Task: estimate the DFT-PBEsol result for cubic SrVO3 (Pm-3m, no. 221).
Answer: unit cell volume 55.35 Å³ and number of formula units Z 1